Computed values

Formula, Space group, Method, Remark, E_f [eV atom⁻¹]
CeMnNiGe2, I-4m2, PBEsol, -, -0.54
SrIr2Ge2, I4/mmm, r²SCAN, -, -0.72
Sc2Co3Cu4, Fmmm, r²SCAN, -, -0.22
ThCoSb, F-43m, r²SCAN, -, -0.69
SmCuSb2, P4/nmm, r²SCAN, -, -0.76
Y6Co2Pd, Immm, r²SCAN, -, -0.22
Sn2SSeTe2, Pm, r2SCAN+rVV10, -, -0.27
Hf3FeCo8, R3m, r²SCAN, -, -0.22
Mg6IrZn12, R-3, r²SCAN, -, -0.14
Li4Zn3, P6/mmm, SCAN, doubtful: it includes the strain energy of another functional's geometry, -0.20
MgBe7Ge8As4P12, P1, r2SCANh, -, -0.31
Mg5Ni6In, Cmmm, r²SCAN, -, -0.12
K2Ag5In4, Fmmm, r²SCAN, -, -0.10
La2GeS, R-3m, r²SCAN, -, -1.71
Li2YZrF8, I-4, r²SCAN, -, -3.79
Sr3MgIn2, P4/mmm, r²SCAN, -, -0.38